DFT results

When orthorhombic Sr2OF2 (space group No. 65) is calculated with SevenNet-0+D3(BJ) (machine-learned potential), the volume of the conventional unit cell is 171.8 Å³, the number of atoms in the cell is 10 and the volume per atom is 17.18 Å³. We ran DFT-r2SCAN on tetragonal Na2TiSi4O11 (space group No. 79) and found that its volume of the conventional unit cell is 913.0 Å³ and its number of atoms in the cell is 72. When tetragonal barium tritelluride (BaTe3) (space group No. 113) is calculated with vdW-DF2, the volume of the conventional unit cell (Z = 2) is 325.1 Å³. We ran r²SCAN+D4 on SbAsTeSe2 (space group P1) and found that its volume of the conventional unit cell is 151.2 Å³ and its number of atoms in the cell is 5. When orthorhombic MoCo2B4 (space group No. 71) is calculated with optB88-vdW, the volume of the conventional unit cell is 115.9 Å³ and the number of atoms in the cell is 14. When claudetite (arsenic trioxide) (space group No. 14) is calculated with DFT-HSE06, the volume of the conventional unit cell (Z = 4) is 365.2 Å³ and the volume per atom is 18.26 Å³. We ran MS-B86bl on RbK2WS4 (space group I-42m) and found that its volume of the conventional unit cell (16 atoms) is 522.7 Å³. We ran DFT-PBEsol on Ba2MgAs2 (space group Cmc21) and found that its volume of the conventional unit cell (Z = 4) is 631.0 Å³.